## LaYHgZn [F-43m]
PET-OMat-S (machine-learned potential) results
unit cell volume: 427.2 Å³
number of atoms in the cell: 16

## cubic intermetallic YPt4In [F-43m, cubic]
r²SCAN+rVV10 results
volume of the unit cell: 432.0 Å³
number of atoms in the cell: 24
volume per atom: 18.00 Å³

## monoclinic BaCu2SeSiTe3 [Cm, monoclinic]
SevenNet-l3i5 (machine-learned potential) results
unit cell volume (Z = 2): 463.6 Å³

## PrAg3Sb2 [P-3m1]
r2SCAN meta-GGA results
unit-cell volume (Z = 1): 142.0 Å³

## cubic Sr2RuAlO6 (strontium ruthenium aluminum oxide) [Fm-3m, cubic]
HSE12s results
remark: not the ground state
conventional cell volume (Z = 4): 445.9 Å³

## cubic intermetallic Nb6NiPt [Pm-3, cubic]
r2SCAN meta-GGA results
unit-cell volume (Z = 1): 134.6 Å³

## hexagonal intermetallic SrPtCu4 [P-6m2, hexagonal]
SevenNet-l3i5 (machine-learned potential) results
conventional cell volume: 100.1 Å³
number of atoms in the cell: 6
volume per atom: 16.68 Å³

## Ce3HfO8 [C2/c]
r2SCAN meta-GGA results
unit-cell volume: 627.4 Å³
number of atoms in the cell: 48

## triclinic C16H18Cl2N4 [P-1, triclinic]
r²SCAN+rVV10 results
conventional cell volume: 379.2 Å³
number of atoms in the cell: 40

## orthorhombic intermetallic VMn2Rh3 [Pmmm, orthorhombic]
r2SCAN meta-GGA results
volume of the unit cell (6 atoms): 82.26 Å³

## rhombohedral HgCd4Te5 (mercury cadmium telluride) [R3m, rhombohedral]
r²SCAN+rVV10 results
cell volume V (hexagonal axes): 1039 Å³
number of formula units Z: 3
volume per atom: 34.63 Å³

## trigonal GeSi5Sn2 [P3m1, trigonal]
DFT-LDA results
unit-cell volume: 187.6 Å³
number of atoms in the cell: 8